Simulation summary

Hf3AuGa3 [C2/m, No. 12]
functional: r²SCAN
volume per atom: 18 Å³/atom

Ra2SrOsO6 [I4/m, No. 87]
functional: r²SCAN
volume per atom: 16 Å³/atom

Pd5IrTe12 [C2/m, No. 12]
functional: r2SCAN+rVV10
volume per atom: 26 Å³/atom

ZrTa3Sn2 [Fmm2, No. 42]
functional: GGA-PBEsol
volume per atom: 20 Å³/atom

CuHg2InTe4 [Cm, No. 8], under biaxial strain of +3.6% in the (010) plane
functional: MACE-MPA-0 (machine-learned potential)
volume per atom: 36 Å³/atom

CaLa3Hf2Ru2O12 [P1]
functional: r²SCAN
volume per atom: 13 Å³/atom

CrB-type ScSi [Cmcm]
functional: PET-MAD-S 1.6 (machine-learned potential)
volume per atom: 18 Å³/atom

Mg4Te3S [P-43m, No. 215]
functional: AM05
volume per atom: 31 Å³/atom

ZrMoSi [I4/mmm, No. 139]
functional: r2SCAN+rVV10
volume per atom: 17 Å³/atom

CsXeF7 [P213]
functional: r²SCAN
volume per atom: 17 Å³/atom

ThN2 [Pbca], no spin
functional: r²SCAN
volume per atom: 14 Å³/atom

CoNi2Cu [R3m]
functional: r²SCAN
volume per atom: 11 Å³/atom